When the copper gold niobium sulfide CuAuNb2S4 (space group P-3m1) is calculated with r2SCAN, the ΔH_f is -0.94 eV atom⁻¹.
We ran r2SCAN on the cobalt niobium telluride CoNbTe2 (space group P21/c) and found that its ΔH_f is -0.38 eV atom⁻¹.
When Zr3NiBi (space group P21/m) is calculated with r2SCAN, the ΔH_f is -0.41 eV atom⁻¹.
When Ti5Nb5Sn6 (space group Amm2) is calculated with r2SCAN, the ΔH_f is -0.27 eV atom⁻¹.
When Mn2AuN (space group P63/mmc) is calculated with r2SCAN, the ΔH_f is -0.46 eV atom⁻¹.
When Nb2Ta2GeSi (space group P4mm) is calculated with BEEF-vdW, the ΔH_f is -0.35 eV atom⁻¹.
We ran r2SCAN on the La-Ni-In compound La2Ni4In3 (space group Cmce) and found that its ΔH_f is -0.37 eV atom⁻¹.
When the niobium hydride NbH (space group Cccm) is calculated with PET-MAD-S 1.6 (machine-learned potential), the ΔH_f is -0.25 eV atom⁻¹.
We ran LDA on the Mg-V-Ga compound MgV2Ga4 (space group I4/mmm) and found that its ΔH_f is -0.18 eV atom⁻¹.
We ran r2SCAN+rVV10 on C26H30N8NiS4 (space group P-1) and found that its ΔH_f is -0.01 eV atom⁻¹.
When the strontium indium germanide Sr3In2Ge4 (space group C2/m) is calculated with r2SCAN, the ΔH_f is -0.55 eV atom⁻¹.
When C6H2K2N2O4 (space group Pnma) is calculated with r2SCAN+rVV10, the ΔH_f is -0.81 eV atom⁻¹.